Computed values

* Pd2FeMg (space group P4/mmm, No. 123): r²SCAN mean Mg Bader volume 5.7 Å³, mean Fe Bader volume 10.9 Å³, mean Pd Bader volume 21.6 Å³
* PtPdTaTi (space group P4mm, No. 99): r²SCAN mean Ti Bader volume 9.8 Å³, mean Ta Bader volume 17.1 Å³, mean Pd Bader volume 17.1 Å³, mean Pt Bader volume 20.4 Å³
* Ga2Fe2LaC (space group P4/mmm, No. 123): r²SCAN mean La Bader volume 20.8 Å³, mean Fe Bader volume 11.9 Å³, mean Ga Bader volume 17.7 Å³, mean C Bader volume 11.7 Å³
* C7H6O4N3S2Cl (space group P1, No. 1): r2SCAN+rVV10 mean C Bader volume 9.7 Å³, mean H Bader volume 4.2 Å³, mean O Bader volume 17.6 Å³, mean N Bader volume 15.7 Å³, mean S Bader volume 5.5 Å³, mean Cl Bader volume 29.2 Å³
* NaKN (space group C2/m, No. 12): r2SCAN+rVV10 mean K Bader volume 23.8 Å³, mean Na Bader volume 46.8 Å³, mean N Bader volume 17.3 Å³
* Ni10HfCa (space group Pmmm, No. 47): r²SCAN mean Ca Bader volume 12.2 Å³, mean Hf Bader volume 13.5 Å³, mean Ni Bader volume 12.9 Å³
* Na3CoN6O12 (space group R-3, No. 148): r2SCAN+U mean Na Bader volume 8.5 Å³, mean Co Bader volume 8.1 Å³, mean N Bader volume 7.3 Å³, mean O Bader volume 15.1 Å³
* Zn3Pt2Ni2 (space group C2/m, No. 12): r²SCAN mean Ni Bader volume 11.5 Å³, mean Pt Bader volume 18.1 Å³, mean Zn Bader volume 10.6 Å³
* C18H24MgN2O10 (space group P-1): r2SCAN+rVV10 mean N Bader volume 13.8 Å³, mean H Bader volume 4.5 Å³, mean Mg Bader volume 4.6 Å³, mean C Bader volume 9.5 Å³, mean O Bader volume 17.0 Å³
* Ti2Fe2Co2InGa (space group P-4m2): r²SCAN mean Ti Bader volume 9.9 Å³, mean Fe Bader volume 14.1 Å³, mean Co Bader volume 14.4 Å³, mean In Bader volume 16.8 Å³, mean Ga Bader volume 13.9 Å³
* GaZn3Ag4 (space group P4/mmm, No. 123): r²SCAN mean Ag Bader volume 17.9 Å³, mean Zn Bader volume 13.2 Å³, mean Ga Bader volume 15.9 Å³
* ZrScMn2S6 (space group R3, No. 146): r²SCAN mean Mn Bader volume 10.8 Å³, mean Sc Bader volume 10.2 Å³, mean Zr Bader volume 12.6 Å³, mean S Bader volume 26.2 Å³
* C2H7AgN6O (space group P2_1/c, No. 14): r2SCAN+rVV10 mean Ag Bader volume 22.2 Å³, mean C Bader volume 6.7 Å³, mean O Bader volume 18.9 Å³, mean N Bader volume 11.3 Å³, mean H Bader volume 4.0 Å³